Simulation summary

When Br6 Ir1 Na2 [P-31m] is calculated with r2SCAN+rVV10, the magnetic moment on the iridium atom is 0.49 Bohr magnetons and the magnetic moment on the bromine atom is 0.05 Bohr magnetons.
When Ba6 O18 Pt1 Ti5 [P3m1] is calculated with DFT-r2SCAN, the calculated energy band gap is 2.33 eV.